crystal	symmetry	method	result
monoclinic NpMn₂Li₃Se₆	C2/m	DFT-r2SCAN	EF-referenced center of mass of the occupied Se 4p partial DOS -2.70 eV
trigonal V₃HfC₂As₂	P3m1	DFT-r2SCAN	EF-referenced center of mass of the occupied As 4s partial DOS -11.82 eV; number of electrons in occupied 4p states per As atom 3.6; EF-referenced center of mass of the occupied As 4p partial DOS -4.01 eV
SrLa2As2	P4/mbm	r²SCAN+rVV10	EF-referenced center of mass of the occupied As 4p partial DOS -2.49 eV
Zr4GaC2As	P-6m2	DFT-r2SCAN	EF-referenced center of mass of the occupied C 2p partial DOS -3.03 eV; number of electrons in occupied 4s states per As atom 1.5; EF-referenced center of mass of the occupied As 4s partial DOS -10.90 eV; number of electrons in occupied 4p states per As atom 3.7; EF-referenced center of mass of the occupied As 4p partial DOS -2.90 eV